compound & space group & functional & result \\
\hline
Ruddlesden–Popper TiLaKO₄ & - & r²SCAN & hole Frohlich coupling 9.27; mean longitudinal polar phonon 64 meV \\
C₁₆H₆O₈Pb₂ & No. 12 & r2SCAN+rVV10 and r2SCAN & hole Frohlich coupling 5.19; hole polaron binding 161 meV; mean longitudinal polar phonon 28 meV \\